Calculated properties

Crystal	Space group	Theory	Result
Na6Co2O5	P42/mnm	r2SCAN+U	unit cell volume (Z = 2) 381.9 Å³; volume per atom 14.69 Å³
PtNiGe	Pnma	r2SCAN	cell volume V (12 atoms) 162.6 Å³; volume per atom 13.55 Å³
Cu2NiBa9Si15	P-62m	r2SCAN	cell volume V (Z = 1) 675.0 Å³
InAlCdS4	I-4	PET-OMat-S (machine-learned potential)	unit cell volume (14 atoms) 363.4 Å³; volume per atom 25.96 Å³
Fe6La4O15	Cm	r2SCAN	unit-cell volume (50 atoms) 679.0 Å³; volume per atom 13.58 Å³
Ta2TiSiC4	R3m	PET-OMAD-S (machine-learned potential)	unit-cell volume (hexagonal axes, Z = 3) 241.9 Å³
Al3Co2W3	P-62m	r2SCAN	volume of the unit cell 114.0 Å³; number of atoms in the cell 8
Nb2BaLi2O7	C2/m	r2SCAN	volume of the unit cell (24 atoms) 288.5 Å³; volume per atom 12.02 Å³